Calculated properties

NbPt<sub>2</sub>Se<sub>3</sub>Te<sub>3</sub> (space group Cm) | PBEsol+DMFT | Sommerfeld coefficient γ: 16.308 mJ/(mol K²)